We ran SOGGA on Pb<sub>2</sub>Sb<sub>2</sub>O<sub>7</sub> (space group No. 12) and found that its lowest optical phonon frequency at Γ (imaginary shown as negative) is 52.33 cm-1, its relative permittivity ε<sub>r</sub> (electronic contribution, averaged over directions) is 5.209 and its directionally averaged long-wavelength refractive index is 2.282.
We ran HSE06 + spin-orbit coupling on a Si<sub>1−x</sub>Ge<sub>x</sub> (x = 0.46875)/Si<sub>1−x</sub>Ge<sub>x</sub> (x = 0.75) heterostructure on Ge(110) and found that its conduction band offset (Si<sub>0.25</sub>Ge<sub>0.75</sub> relative to Si<sub>0.53125</sub>Ge<sub>0.46875</sub>) is 0.126 eV, its valence band offset (Si<sub>0.53125</sub>Ge<sub>0.46875</sub> relative to Si<sub>0.25</sub>Ge<sub>0.75</sub>) is -0.164 eV, its calculated energy gap of Si<sub>0.53125</sub>Ge<sub>0.46875</sub> is 0.889 eV and its calculated energy gap of Si<sub>0.25</sub>Ge<sub>0.75</sub> is 0.850 eV.
When Np<sub>3</sub>MgTl<sub>2</sub>O<sub>12</sub> (space group No. 12) is calculated with DFT-r2SCAN, the electron m* (∥ b) is 23 m₀.
When Pd5Ge7 (space group I4mm) is calculated with DFT-PBEsol (remark: without LO-TO splitting), the maximum zone-center phonon frequency (no LO-TO splitting) is 261 cm-1.